Mn2VSbO6 (space group P2_1/c, monoclinic) (T = 300 K) was studied in r²SCAN+U, where its 50% thermal conductivity accumulation frequency at 100 nm grain size equals 85 1/cm and its 90% thermal conductivity accumulation frequency at 100 nm grain size equals 284 1/cm.
Within DFT (r2SCAN), Ga2SiSe (space group I-42d, tetragonal) (T = 300 K) is found to have a 50% thermal conductivity accumulation frequency at 100 nm grain size of 66 1/cm and a 90% thermal conductivity accumulation frequency at 100 nm grain size of 142 1/cm.
Within DFT (r2SCAN), Ti3Si (space group P4_2/n, tetragonal) (T = 600 K) is found to have a 50% thermal conductivity accumulation frequency at 100 nm grain size of 80 1/cm and a 90% thermal conductivity accumulation frequency at 100 nm grain size of 175 1/cm.
Within r²SCAN+U, FeVAsO6 (space group P42nm) (at 600 K) is found to have a 50% thermal conductivity accumulation frequency at 100 nm grain size of 125 1/cm and a 90% thermal conductivity accumulation frequency at 100 nm grain size of 311 1/cm.
Sr2La2O5 (space group Cmce, orthorhombic) (T = 300 K) was studied in DFT (r2SCAN), where its 50% thermal conductivity accumulation frequency at 100 nm grain size equals 71 1/cm and its 90% thermal conductivity accumulation frequency at 100 nm grain size equals 326 1/cm.
Within r²SCAN+U, Ba2CoInO5 (space group P2_1, monoclinic) (T = 300 K) is found to have a 50% thermal conductivity accumulation frequency at 100 nm grain size of 58 1/cm and a 90% thermal conductivity accumulation frequency at 100 nm grain size of 158 1/cm.
monoclinic LiYO2 (space group P21/c) (at 600 K) was studied in DFT (r2SCAN), where its 50% thermal conductivity accumulation frequency at 100 nm grain size equals 84 1/cm and its 90% thermal conductivity accumulation frequency at 100 nm grain size equals 285 1/cm.
Within DFT (r2SCAN), CuMgO2 (space group Cmme, orthorhombic) (T = 600 K) is found to have a 50% thermal conductivity accumulation frequency at 100 nm grain size of 136 1/cm and a 90% thermal conductivity accumulation frequency at 100 nm grain size of 351 1/cm.